Calculated properties

rhombohedral silver iron chloride (Ag3FeCl6) (R3) was studied in r²SCAN+U+rVV10, where its unit cell volume (hexagonal axes) equals 660.6 Å³, its number of atoms in the cell equals 30 and its volume per atom equals 22.02 Å³.

Within MACE-MPA-0 (machine-learned potential), GaAlNAs (Pmm2) (remark: doubtful: it relaxed to a cell whose proportions differ from the given one's by over 8%) is found to have a unit cell volume of 64.93 Å³ and a number of formula units Z of 1.

orthorhombic BaSi2Se5 (Pnma) was studied in r²SCAN+rVV10, where its unit cell volume (32 atoms) equals 843.8 Å³.

Within r2SCAN meta-GGA, Cs4HfZnBi2Te2 (Pccm) is found to have a volume of the conventional unit cell (20 atoms) of 931.8 Å³ and a volume per atom of 46.59 Å³.

Within PBE+D3(BJ), HfPtS4 (P2/m) is found to have a unit cell volume (6 atoms) of 118.5 Å³.

cubic CsPbBr3 (Pm-3m) was studied in r2SCAN meta-GGA, where its cell volume V equals 210.0 Å³, its number of atoms in the cell equals 5 and its volume per atom equals 41.99 Å³.

Ga2AlB2Sb5 (Cm) was studied in GGA-PBEsol, where its unit-cell volume equals 477.7 Å³ and its number of atoms in the cell equals 20.

monoclinic lead tellurate (C2/c) was studied in HSE06 hybrid DFT, where its volume of the conventional unit cell (24 atoms) equals 324.5 Å³.

A15 V3Ga (Pm-3n) was studied in PET-OMat-S (machine-learned potential), where its cell volume V (8 atoms) equals 109.7 Å³.

Within GGA-PBEsol, UCd2O5 (C2/c) is found to have a cell volume (Z = 4) of 462.7 Å³.

Within MACE-MPA-0 (machine-learned potential), rhombohedral CdGaAsO (R3m) is found to have a cell volume (hexagonal axes, 12 atoms) of 241.6 Å³.

tetragonal lithium titanium hafnium oxide (LiTiHf2O6) (I4/m) was studied in r2SCAN meta-GGA, where its volume of the unit cell equals 199.6 Å³ and its number of formula units Z equals 2.

Within r²SCAN+U, orthorhombic iron hafnium oxide (FeHfO3) (Pnma) is found to have a unit cell volume of 230.6 Å³ and a number of formula units Z of 4.

orthorhombic ordered BaMgSe0.5S1.5 (Pmm2) was studied in r2SCAN meta-GGA, where its unit cell volume equals 210.2 Å³ and its number of atoms in the cell equals 8.

rhombohedral ordered Ga0.4Al0.6P0.4As0.6 (R3m) was studied in rSCAN, where its volume of the unit cell (hexagonal axes, 30 atoms) equals 654.8 Å³ and its volume per atom equals 21.83 Å³.

Ru3Co2Si5 (R-3m) was studied in GGA-PBEsol, where its unit-cell volume (hexagonal axes) equals 352.7 Å³ and its number of atoms in the cell equals 30.

Within r2SCAN meta-GGA, rhombohedral lanthanum silver telluride (LaAg8Te6) (R-3) is found to have a unit cell volume (hexagonal axes) of 1231 Å³ and a number of atoms in the cell of 45.

α-titanium(III) oxide was studied in CHGNet 0.3.0 (machine-learned potential), where its unit cell volume (hexagonal axes) equals 316.8 Å³ and its number of formula units Z equals 6.

Within revPBE, Cd2SSe (Pmn21) is found to have a cell volume V of 232.8 Å³ and a number of formula units Z of 2.

triclinic calcium chloride (CaCl4) (P-1) was studied in PET-MAD-S 1.6 (machine-learned potential), where its unit cell volume equals 264.0 Å³ and its number of atoms in the cell equals 10.

Within DFT-LDA, hexagonal LaGeSi (P6_3/mmc) is found to have a cell volume (6 atoms) of 130.7 Å³.

Within r2SCAN meta-GGA, Na2Y(CO3)2(OH) (C2/c) is found to have a unit cell volume of 1195 Å³ and a number of formula units Z of 8.

Within DFT-LDA, cubic rhodium metal (Fm-3m) is found to have a cell volume V of 53.12 Å³, a number of atoms in the cell of 4 and a volume per atom of 13.28 Å³.

hexagonal LaZnPO (P6_3mc) was studied in r2SCAN meta-GGA, where its unit cell volume equals 149.7 Å³ and its number of formula units Z equals 2.